According to r2SCAN+rVV10, Rb2AgAu3I8 [C2/c] has a cell volume V of 2025 Å³ and a number of atoms in the cell of 56.

At the r2SCAN+rVV10 level, Rb4Nd3SmSe8 [R-3m] shows a volume of the unit cell (hexagonal axes) of 1535 Å³, a number of formula units Z of 3 and a volume per atom of 31.97 Å³.

At the MACE-MPA-0 (machine-learned potential) level, AsNiTa2 [P21/m, monoclinic] shows a conventional cell volume of 121.7 Å³, a number of atoms in the cell of 8 and a volume per atom of 15.21 Å³.

According to DFT-r2SCAN, Be2Br4S3Se3Sn3 [P2/m, monoclinic] has a cell volume V (30 atoms) of 928.8 Å³.

At the DFT-PBEsol level, HfIn3Ir3Mg3Zr2 [Imm2, orthorhombic] shows a cell volume V of 421.4 Å³ and a number of atoms in the cell of 24.

At the DFT-r2SCAN level, Fe5Nb4Zn [P4/mmm, tetragonal] shows a cell volume V of 141.5 Å³, a number of formula units Z of 1 and a volume per atom of 14.15 Å³.

According to DFT-HSE06, Br5ClK2S [I4mm, tetragonal] has a volume of the conventional unit cell (Z = 2) of 554.6 Å³.

At the DFT-PBEsol level, L12 Ni3Pt shows a unit-cell volume of 46.62 Å³ and a number of formula units Z of 1.

At the DFT-r2SCAN level, B2Ta2V3 [C2/m, monoclinic] shows a volume of the conventional unit cell of 170.8 Å³ and a number of atoms in the cell of 14.

According to SevenNet-l3i5 (machine-learned potential), Pt8Zr [I4/mmm, tetragonal] has a unit-cell volume (18 atoms) of 290.8 Å³ and a volume per atom of 16.15 Å³.

According to rVV10, BiF12MgSb [P1, triclinic] has a volume of the unit cell of 205.3 Å³, a number of formula units Z of 1 and a volume per atom of 13.69 Å³.

At the DFT (LDA) level, Al2GaP3 [P3m1, trigonal] shows a volume of the unit cell of 119.5 Å³ and a number of formula units Z of 1.

According to DFT-r2SCAN, O6SrThY2 [P3m1, trigonal] has a cell volume of 149.6 Å³, a number of atoms in the cell of 10 and a volume per atom of 14.96 Å³.

According to SevenNet-l3i5+D3(BJ) (machine-learned potential), Bi2Ge2O7 [Fd-3m] has a volume of the conventional unit cell (88 atoms) of 1066 Å³ and a volume per atom of 12.11 Å³.

At the DFT-PBEsol level, L12 Pd3Pt shows a unit cell volume (Z = 1) of 58.64 Å³.

At the r2SCAN+D3(BJ) level, NbAl2 [P6/mmm] shows a unit cell volume of 47.77 Å³ and a number of formula units Z of 1.